With r2SCAN+U, we obtain for CoAsO₄ (I4₁md) a D_calc of 6.12 g/cm³.